First-principles data

Formula  Symmetry  System  Theory  Result
Cd3Hg2Se2Te3  R3m  -  MACE-MPA-0+D3(BJ) (machine-learned potential)  volume 32.7 Å³/atom
CeCdPa2O8  I-4m2  -  r²SCAN  distance to the next valence band 0.10 eV
NaTl3MnCl6  R-3c  -  r²SCAN+U+rVV10  energy above hull 6 meV/atom; density 5.10 g/cm³; formation energy with spin-orbit coupling -1.418 eV/atom
CuNiSe4  P21/c  -  r²SCAN + spin-orbit coupling  orbital moments (spins along b, Ni) 0.061 μB
AuCd2InS4  I-42m  -  mTASK  hole mass (harmonic mean over directions) 0.508 m_e
SrBiO2I  Cmcm  electrons  HSE06 + spin-orbit coupling  Seebeck coefficient at 300 K (doping 1e+18 per cm³) -579 μV/K; Seebeck coefficient at 300 K (doping 1e+19 per cm³) -381 μV/K; Seebeck coefficient at 300 K (doping 1e+20 per cm³) -185 μV/K; Seebeck coefficient at 300 K (doping 1e+21 per cm³) -34 μV/K
Eu2PtN2  I4/mmm  -  r²SCAN  sizes of spin moments (with spin-orbit coupling, Eu) 6.24 μB; sizes of spin moments (with spin-orbit coupling, Pt) 0.28 μB; sizes of spin moments (with spin-orbit coupling, N) 0.34 μB; net spin moment (with spin-orbit coupling) 11.99 μB per formula unit
ScHfNi2Sb2  I-42d  -  r²SCAN  nearest neighbours (Hf–Ni) 2.60 Å; nearest neighbours (Ni–Sb) 2.62 Å; nearest neighbours (Sc–Ni) 2.66 Å
gamma-PdCl2  P21/c  -  r²SCAN+rVV10  hole density of states mass 1.7 m_e; effective density of valence states at 300 K 5.4e+19 per cm³; distance to the next valence band 0.50 eV
SrLaAgTe3  Pnma  -  r²SCAN+rVV10  band centre from the valence band top (filled shells, Te 5s) -10.72 eV; electrons per atom (filled shells, Te 5p) 4.8; band centre from the valence band top (filled shells, Te 5p) -2.18 eV
Cr2ZnGe  Pmmn  -  r²SCAN  density 6.88 g/cm³; energy above competing phases 28 meV/atom; cohesive energy 3.10 eV/atom; states at Fermi level 0.28 per eV per atom
La5Te7  C2/m  -  r²SCAN+rVV10  elastic constant (C44) 17.9 GPa; elastic constant (C55) 18.7 GPa; elastic constant (C66) 29.3 GPa; elastic constant (C15) -3.9 GPa; elastic constant (C25) -2.1 GPa; elastic constant (C35) -2.2 GPa